DFT results

Calculations on GaCd2CuTe4(103) surface (space group I-4, no. 82) with r2SCAN yield a surface energy γ of 0.40 J m-2.
Calculations on Mg2C3 (space group Pnnm, no. 58) (+2% biaxial strain in the (001) plane) with PET-OMat-S (machine-learned potential) yield an energy difference ΔE with respect to the unstrained lattice of 6.419 meV atom⁻¹ and an average in-plane stress (tensile positive) of 4.006 GPa.
Calculations on LaMnSi (space group P4/nmm) with r2SCAN (remark: doubtful: it relaxed to a cell whose proportions differ from the given one's by over 8%) yield a magnetic moment of 1.26 μ_B/atom. Measurements on LaMnSi (P4/nmm) find a saturation moment per atom of 0.08 μB (PbFCl type).
Calculations on Zr2C (space group Pnma) with r2SCAN yield a mass density of 6.21 g/cm^3.
Calculations on P-4m2 AlInP2(100) [zincblende (110)] on P-4m2 AlGaAs2(100) [zincblende (110)] with HSE06 (remark: not checked against measurements) yield a valence-band edge of AlInP2 above that of AlGaAs2 of -0.39 eV and a conduction-band edge of AlInP2 above that of AlGaAs2 of 0.03 eV.
Calculations on LiCu2BP2O8(OH)2 (space group C2/c) with r2SCAN yield a calculated lowest direct bandgap of 1.50 eV.
Calculations on RhNbSi (space group Pnma, no. 62) with phonons alone in r2SCAN, at 300 K yield an electron λ_mfp (300 K, r2SCAN, any SOC correction applied) of 10.3 nm and a phonon-limited electrical resistivity at 300 K (r2SCAN, including any spin-orbit correction) of 51.85 uOhm cm.
Calculations on Re(0001) on TaN-ended Ta2N(11−21) (ε-Fe2N structure) with r2SCAN+rVV10 yield a work of separation W_sep of 4.71 J m-2, a W_ad (capped at 2γ_metal) of 4.71 J m-2, a Young–Dupré contact angle of 62.1 degrees and a film–substrate separation of 2.22 angstrom.
With r2SCAN, we obtain for CuSi3 (space group Pmma, no. 51) a volume of 17.6 Å3/atom.
Calculations on GaZn2Pt5 (space group Pbam, no. 55) with r2SCAN yield a Ga NQCC (absolute value) of 24.2 MHz and a highest nuclear quadrupole resonance frequency of gallium of 12.5 MHz.
Calculations on BaMgRhGa2 (space group P4/mmm) with r2SCAN yield an imaginary part of the dielectric constant due to interband transitions at 0.5 eV of 6.8, an imaginary part of the dielectric constant due to interband transitions at 0.75 eV of 6.9, an imaginary part of the dielectric constant due to interband transitions at 1 eV of 9.0, an imaginary part of the dielectric constant due to interband transitions at 1.25 eV of 13, an imaginary part of the dielectric constant due to interband transitions at 1.5 eV of 15 and an imaginary part of the dielectric constant due to interband transitions at 2 eV of 15.
Calculations on Au4Cu2La3 (space group C2/m, no. 12) with r2SCAN yield an electronic density of states N(E_F) with SO coupling of 0.65 per eV per atom.
With r2SCAN+rVV10, we obtain for Ag2BeSnTe4 (space group I-42m) a nearest-neighbour bond length d(Be–Te) of 2.47 angstrom, a nearest-neighbour bond length d(Ag–Te) of 2.75 angstrom and a nearest-neighbour bond length d(Sn–Te) of 2.81 angstrom.
With HSE06, we obtain for CdIn2GeN4 (space group I-42m) a calculated VBM–CBM gap of 1.15 eV.
Calculations on the Mössbauer hyperfine parameters of 99Ru in RuNb2Ta2 (space group I4/mmm, no. 139) with r2SCAN yield a Ru Mössbauer shift δ (w.r.t. Ru metal) of -0.05 mm/s, an eQV_zz(Ru) of -0.64 mm/s, an EFG V_zz (Ru) of -8.31 ×10²¹ V/m² and a Ru quadrupolar asymmetry parameter η_Q of 0.00.
Calculations on orthorhombic NiLi2O2 with r2SCAN+U yield a one-dimensional r.m.s. amplitude of vibration of lithium atoms at 0 K of 0.078 angstrom, a one-dimensional r.m.s. amplitude of vibration of nickel atoms at 0 K of 0.038 angstrom and a one-dimensional r.m.s. amplitude of vibration of oxygen atoms at 0 K of 0.053 angstrom.
Calculations on Li on Mg's site in MgAl2Se4 (space group R-3m) (in the growth that favours it most) with r2SCAN+rVV10 with HSE06 band edges (remark: further charges may be stable) yield a midgap formation energy of 0.66 eV.
Calculations on NpSr2Rb2S6 (space group C2/m, no. 12) with r2SCAN+rVV10 yield a Sr NQCC (absolute value) of 25.6 MHz and a highest nuclear quadrupole resonance frequency of strontium of 4.26 MHz.
Calculations on ZnCu2Pd9 (space group P4/mmm, no. 123) with r2SCAN yield a number of electrons in occupied 4d states per Pd atom of 9.4, a DOS-weighted average of E − E_F over occupied Pd 4d states of -2.66 eV, a number of electrons in occupied 3d states per Cu atom of 9.8, a DOS-weighted average of E − E_F over occupied Cu 3d states of -2.09 eV, a number of electrons in occupied 3d states per Zn atom of 10 and a DOS-weighted average of E − E_F over occupied Zn 3d states of -7.02 eV.
Calculations on AuAg (space group C2/m) with r2SCAN yield a calculated VBM–CBM gap of 0.00 eV.
With r2SCAN, we obtain for Sr2CN2BrI (space group Cm) a volume of 25.8 Å3/atom.
With vdW-DF2, we obtain for MnCrCaP2 (space group I-4m2, no. 119) a magnetic moment of 0.61 μ_B/atom.
With r2SCAN+rVV10 with HSE06 band edges, we obtain for a V_Te center in Mg2TeS (space group P3m1, no. 156) (remark: further charges may be stable) a luminescence band width at 300 K for capture of an electron by the defect with charge +1 of 0.50 eV.
Calculations on Sr2Hg4Nb3O10 (space group Cmmm) with r2SCAN+rVV10, from the optical spectrum yield a free-carrier plasma energy of 2.70 eV.
With PBEsol+DMFT at 600 K with a fixed double counting, we obtain for Pd7CoS2 (space group P1, no. 1) (double counting: fixed, bands: pbesol, kelvin: 600) a relative DMFT spectral weight of the magnetic ions at the poorer gap edge (taken as 0 for no gap or a gap set by a wide band) of 0.00 %.
With r2SCAN and r2SCAN+rVV10, we obtain for C12H12N10O10S2Zn (space group P-1, no. 2) a low-frequency dielectric constant of 4.0.
Calculations on ThGeI6 (space group P-31m) with r2SCAN+rVV10 yield a Ge NQCC (absolute value) of 10.3 MHz, a highest nuclear quadrupole resonance frequency of germanium of 1.72 MHz, an EFG V_zz (I) of 22.1 ×10²¹ V/m², an I quadrupolar asymmetry parameter η_Q of 0.98, an I NQCC (absolute value) of 367 MHz and a highest nuclear quadrupole resonance frequency of iodine of 97.5 MHz.
Calculations on Sn3Mg4Sr (space group P4/mmm, no. 123) with r2SCAN yield a solar energy absorption of an opaque layer of 51 %, a luminous transmittance of a 10 nm thick film of 15 %, a hyperbolic bandwidth of 0.00 eV and a mean interband ε″ (800–2500 nm) of 4.8.
With r2SCAN, we obtain for Pd4Mn (space group I4/m, no. 87) a B_0 of 166 GPa.
Calculations on Pt3Ir3V2 (space group Pm, no. 6) with r2SCAN yield a magnetization of 0.066 T and a spin polarisation at the Fermi level of 15 %.
Calculations on CrV2ZrC4 (space group R3m, no. 160) with r2SCAN (remark: doubtful) yield a heat of formation of -0.45 eV atom⁻¹.
Calculations on Al8As5Sb3 (space group R3m, no. 160) with r2SCAN+D3(BJ)-ATM yield a harmonic mean of the directional hole effective masses of 0.304 mₑ.